First-principles data

HSE06 predicts that rhombohedral Cs3SbTe3 in #160 has a theoretical smallest direct band-gap energy Eg,dir of 1.88 eV.
r²SCAN gives tetragonal VRe2 in #139 a D_calc of 16.60 g/cc, an energy above the lowest-energy combination of other phases of 39 meV/atom, a cohesion energy of 6.84 eV/atom and a D(EF) of 0.66 per eV per atom.
r²SCAN predicts that tetragonal LiVOF in #123 has a D_calc of 4.08 g/cc, an energy above the lowest-energy combination of other phases of 166 meV/atom and a cohesion energy of 5.03 eV/atom.
r²SCAN+rVV10 gives monoclinic La3CBr5 in #15 a bulk modulus of 40 GPa.